DFT results

DFT (r2SCAN) predicts that La₂RuIr₃ [P6₃/mmc] has a volume of the conventional unit cell (12 atoms) of 227.7 Å³. DFT-PBEsol gives Ge7Si9 [Pm] a unit cell volume (16 atoms) of 340.4 Å³. DFT (r2SCAN) predicts that MgZn₃O₄ [Amm2] has a volume of the conventional unit cell of 189.4 Å³ and a number of formula units Z of 2. DFT-PBEsol predicts that MgWPd₆ [P4/mmm] has a unit cell volume of 117.9 Å³ and a number of atoms in the cell of 8. DFT (r2SCAN) predicts that Cu₃AgO₂ [R3̄m] has a cell volume V (hexagonal axes, Z = 3) of 254.1 Å³. DFT-PBE gives Nb3Os5Si4 [Pm] a unit cell volume (12 atoms) of 177.2 Å³. HISS predicts that Rh2Cu3 [I4/mmm] (remark: doubtful) has a unit cell volume of 130.5 Å³, a number of formula units Z of 2 and a volume per atom of 13.05 Å³. hybrid DFT (HSE06) predicts that MgIn₂SnO₆ [R3] has a conventional cell volume (hexagonal axes) of 358.2 Å³ and a number of formula units Z of 3. PBE+D3 gives In2GaAlP4 [Pmm2] a unit-cell volume (8 atoms) of 185.3 Å³ and a volume per atom of 23.16 Å³. PET-MAD-S 1.6 (machine-learned potential) gives ordered Ga₀.₈Al₀.₂ [C2/m] a cell volume V (10 atoms) of 170.8 Å³. vdW-DF3-opt2 gives PtZrSe3Te [P3m1] a volume of the conventional unit cell of 143.8 Å³ and a number of atoms in the cell of 6. PET-OMat-S (machine-learned potential) predicts that fcc Au has a conventional cell volume (4 atoms) of 71.76 Å³. DFT-PBEsol predicts that NbTi2MoB4 [Amm2] has a volume of the unit cell (Z = 2) of 166.9 Å³. r2SCAN+D3(BJ) gives WSSe [Pmma] a cell volume (Z = 4) of 231.1 Å³. BEEF-vdW predicts that Fe₂Co₃Ge [P3̄m1] has a unit cell volume (6 atoms) of 70.90 Å³. DFT (r2SCAN) predicts that Ni₇Fe₁₀O₂₄ [P3m1] has a unit-cell volume of 423.9 Å³, a number of atoms in the cell of 41 and a volume per atom of 10.34 Å³.